DFT results

[r²SCAN] Pt₅AlP (P4/mmm, no. 123): resistivity temperature coefficient α at room temperature = 0.35 % per K, resistivity ρ at T = 77 K = 4.3 uOhm cm, 8 nm wire resistivity at room temperature along the best of three axes = 50 uOhm cm, current-weighted carrier mean free path ℓ (300 K) = 22 nm, τ_Drude (300 K) = 25 fs, electronic thermal conductivity from the Wiedemann–Franz law at room temperature = 35 W m-1 K-1
[r²SCAN] La₅RhZn₂ (Pbam, no. 55): σ_abs/V for a small spherical nanoparticle in water at λ = 400–700 nm = 21 μm²/μm³, σ_abs/V for a small spherical nanoparticle in water at λ = 700–1350 nm = 4.7 μm²/μm³
[r²SCAN] ScMnCoP₂ (I4̄m2, no. 119): electric field gradient Vzz at P = 4.40 ×10²¹ V/m², P quadrupolar asymmetry parameter ηQ = 0.65
[r²SCAN] CoIn8 (P-62m): K0 = 48 GPa
[r²SCAN] TiTaRe₂ (101̄1) (R3̄m, no. 166): work function φ = 3.9 eV
[r²SCAN] Fe₄Sb₃ (C2/m, no. 12): smallest iron–iron separation d_min = 2.41 Å, closest Fe–Sb contact distance = 2.60 Å
[r²SCAN] Sr2MgIn3 (Cm): E_f = -0.5 eV atom⁻¹
[r2SCAN+rVV10] C2H8B2F6LiNO (Cmcm): cV(298 K) = 1.23 kJ/(kg K)
[r2SCAN shifted to the HSE06 gap] chalcopyrite BeGeAs₂: RI (long-wavelength limit) = 3.26, optical dielectric constant = 10.6, refractive index n (λ = 589 nm) = 3.82, Δn (long-wavelength limit) = 0.049, birefringence at 589 nm = 0.079, direct absorption onset at α = 1 μm⁻¹ = 2.26 eV
[r²SCAN] La₂NiScS₅ (Cmc2₁, no. 36): abs(CQ) for Sc = 13.5 MHz, highest-frequency Sc NQR line = 2.72 MHz
[PBEsol+U+V (U and V by linear response)] V₃MoO₆ (R3, no. 146), element: V: highest PBEsol+U+V on-site magnetic moment = 1.65 Bohr magnetons
[r²SCAN] Zr2MnPt (P4/mmm) (remark: metallic, and in good metals electrons carry most of the heat): B/G ratio = 2.79, longitudinal sound velocity vL = 4.29 km/s, speed of sound (transverse waves) = 2.12 km/s, average sound velocity = 2.38 km/s, ΘD = 267 K, κL,min = 0.68 W m-1 K-1